First-principles data

crystal & symmetry & system & functional & result \\
\hline
lanthanum titanium niobium oxide LaTiNbO6 & No. 5 & valence-band holes & r²SCAN + SOC & Seebeck coefficient (1e+18 cm⁻³ doping, 600 K) 802 μV K⁻¹; Seebeck coefficient (1e+19 cm⁻³ doping, 600 K) 604 μV K⁻¹; Seebeck coefficient (1e+20 cm⁻³ doping, 600 K) 406 μV K⁻¹; Seebeck coefficient (1e+21 cm⁻³ doping, 600 K) 215 μV K⁻¹ \\
scandium gallium nitride ScGa3N4 & No. 8 & at 600 K & r2SCAN meta-GGA & phonon thermal conductivity 28 W/m·K; isotopically pure lattice thermal conductivity 29 W/m·K; lattice thermal conductivity at a grain size of 100 nm 17 W/m·K; lattice thermal diffusivity 9.2 mm²/s; volumetric heat capacity at constant volume 3.11 MJ/(m³ K); mode-heat-capacity-weighted average anharmonic linewidth as a percentage of frequency 0.98 \\
intermetallic V2RhPt9 & No. 123 & - & r2SCAN meta-GGA & formation enthalpy -0.36 eV/atom \\
NbSe & P-6m2 & - & DFT-LDA & DOS within ~0.4 eV of EF 0.633 states/eV per atom \\
lanthanum copper oxide LaCuO2 & No. 194 & - & r2SCAN meta-GGA & E_hull 19 meV atom⁻¹; E_coh per atom 5.87 eV/atom; D_calc 5.38 g/cc \\
Ccce AuSn4(010) on P63mc CdS(10-10) & - & - & r²SCAN+rVV10 & smallest cross-interface atomic separation 2.62 Å; interface dipole -0.537 eV \\
manganese tin fluoride MnSnF6 & No. 225 & - & r²SCAN+U & main component Vzz of the EFG tensor at F 14.3 ×10²¹ V/m²; η of the EFG at F 0.00 \\
intermetallic Y5MgAg6 & No. 71 & - & r2SCAN meta-GGA & N_4d(EF) of Y in states/(eV·Y atom) 0.98; N_4d(EF) of Ag in states/(eV·Ag atom) 0.058 \\
NiAl0.5Zn0.5 & No. 221 & random solid solution & r2SCAN meta-GGA & average volume per atom 11.7 Å³ per atom \\
Sc3Si4Bi3 & P4/mmm & - & r²SCAN+rVV10 & D_calc 6.64 g/cc; E_hull (compound itself excluded from the hull) 251 meV atom⁻¹; E_coh per atom 4.24 eV/atom; D(EF) 0.45 per eV per atom \\
C20H24CdCl2N4O10 & P-1 & - & r²SCAN+rVV10 shifted to the HSE06 gap & refractive index at 589 nm at 46° to the c axis 1.58; n(589 nm) at 25° from the b axis 1.82; n(589 nm) at 33° from the a axis 2.35 \\
Ag2As2O7 & Fd-3m & - & r2SCAN meta-GGA & average volume per atom 10.4 Å³ per atom \\
intermetallic Hf3RhAu2Al3 & No. 189 & - & r2SCAN meta-GGA & C_abs/V of a small sphere in water (400–700 nm) 14 μm²/μm³; C_abs/V of a small sphere in water (700–1350 nm) 5.1 μm²/μm³ \\
Mg2SSe & No. 26 & - & HSE06 hybrid DFT & onset of the high-absorption region (α ≥ 10/μm) 5.272 eV; reflectance R at λ = 589 nm 12.12 %; refractive index at 589 nm 2.068; extinction coefficient k at 589 nm 0.000; refractive index at 193 nm 2.924; extinction coefficient k at 193 nm 1.230 \\
indium gallium aluminum oxide InGa2AlO6 & No. 15 & - & r2SCAN meta-GGA & ν of the strongest IR band 601 cm⁻¹; IR intensity of the most intense mode 1193 km/mol; IR intensity summed over all modes 6723 km/mol; highest polar longitudinal optical phonon frequency 817 cm⁻¹ \\
CuSTeY & No. 14 & - & r2SCAN meta-GGA & stiffness coefficient c44 45.1 GPa; stiffness coefficient c55 31.4 GPa; stiffness coefficient c66 36.8 GPa; stiffness coefficient c15 2.3 GPa; stiffness coefficient c25 0.3 GPa; stiffness coefficient c35 -20.8 GPa \\